We ran rVV10 on CIN [R3m] and found that its cell volume V (hexagonal axes) is 223.4 Å³ and its number of formula units Z is 3.

We ran r²SCAN on Zr3Al4C6 [R-3m] and found that its unit cell volume (hexagonal axes, Z = 3) is 475.0 Å³.

When MoRu6Al5 [Immm] is calculated with r2SCAN+D3(BJ), the volume of the conventional unit cell is 320.3 Å³ and the number of atoms in the cell is 24.

When zirconium titanate [Pmc2_1] is calculated with PET-OMAD-S (machine-learned potential), the unit cell volume (12 atoms) is 221.2 Å³.

When rubidium hexafluorostannate [P-3] is calculated with GGA-PBE, the volume of the conventional unit cell is 164.1 Å³ and the number of atoms in the cell is 9.

When Na2SiTe3 [P-1] is calculated with r2SCAN+rVV10, the volume of the unit cell (12 atoms) is 369.2 Å³.

When RhTeBr [P42/mmc] is calculated with r²SCAN, the unit-cell volume is 321.7 Å³ and the number of formula units Z is 4.

When zircon-type ytterbium orthovanadate is calculated with r2SCAN+D4, the unit-cell volume (24 atoms) is 307.0 Å³.

When BaSrSi4 [I-4m2] is calculated with PET-OMAD-S (machine-learned potential), the unit cell volume (12 atoms) is 280.9 Å³.

When KWO3 [P6_3/mmc] is calculated with r2SCAN+rVV10, the unit-cell volume (30 atoms) is 385.5 Å³.

When MgHf2S3 [R3m] is calculated with r²SCAN, the unit-cell volume (hexagonal axes, 18 atoms) is 308.7 Å³.

We ran r²SCAN on Mg17Zn9RuO27 [R3m] and found that its unit cell volume (hexagonal axes, 162 atoms) is 1534 Å³.